First-principles data

| formula | space group | functional | remark | magnetic moment [μB per formula unit] |
|---|---|---|---|---|
| Eu₄Cl₇F | No. 31 | r2SCAN+rVV10 | - | 28.00 |
| IrRuMnNb | No. 216 | r²SCAN | - | 4.90 |
| CoNi₄GeO₈ | No. 216 | r2SCAN+U | - | 3.00 |
| LaPr3Al4O12 | R32 | r²SCAN | 4f moments left out | 0.00 |
| As₂Cl₄F₆ | No. 85 | r2SCAN+D4 | - | 0.00 |
| AlLi₃N₂ | No. 206 | r²SCAN | - | 0.00 |
| V₂Al₄O₁₁ | No. 2 | r2SCAN+D4 | - | 0.00 |
| Mn₂As₂O₇ | No. 15 | r²SCAN | - | 0.00 |
| TcNiCl₆ | No. 162 | r2SCAN+U+rVV10 | - | 0.00 |
| GaCr | No. 63 | PBEsol | another spin order may be lower | 0.81 |
| GaAlRh₄FeAg | No. 119 | HSE06 | another spin order may be lower | 5.15 |
| ZrNiP | P63/mmc | r²SCAN | - | 0.00 |
| Ni₄La₃Ge₄ | No. 71 | r²SCAN | - | 0.00 |
| RuV₂Ge₆ | No. 21 | r²SCAN | - | 0.00 |
| GaHCl₂ | No. 15 | r2SCAN+D4 | - | 0.00 |
| BaSrRu2O6 | Fm-3m | revPBE | another spin order may be lower | 3.28 |